At the r2SCAN+U level, TlMoF6 [#12] shows a fully spin-polarised energy range at the top of the valence band of 1.51 eV and an E_CBM(opposite spin) − E_CBM of 0.54 eV.

According to r2SCAN+U, YbMnF5 [#15] has a fully spin-polarised energy range at the top of the valence band of 1.56 eV and an E_CBM(opposite spin) − E_CBM of 3.87 eV.

According to r2SCAN+U, Zn3Mn3O8 [C2/m] has a fully spin-polarised energy range at the top of the valence band of 1.35 eV and an E_CBM(opposite spin) − E_CBM of 1.24 eV.

At the r²SCAN level, EuCuSeF [#129] shows a fully spin-polarised energy range at the top of the valence band of 1.33 eV and an E_CBM(opposite spin) − E_CBM of 0.37 eV.

According to r2SCAN+rVV10, Na3CrPu2Te6 [C2/m] has a fully spin-polarised energy range at the top of the valence band of 0.81 eV and an E_CBM(opposite spin) − E_CBM of 1.22 eV.

At the r2SCAN+U level, MnScO3 [#14] shows a fully spin-polarised energy range at the top of the valence band of 1.60 eV and an E_CBM(opposite spin) − E_CBM of 1.66 eV.

At the r2SCAN+U level, BiUTiO6 [#163] shows a fully spin-polarised energy range at the top of the valence band of 0.41 eV and an E_CBM(opposite spin) − E_CBM of 0.13 eV.

According to r2SCAN+U, SrFePoO6 [#5] has a fully spin-polarised energy range at the top of the valence band of 0.72 eV and an E_CBM(opposite spin) − E_CBM of 0.21 eV.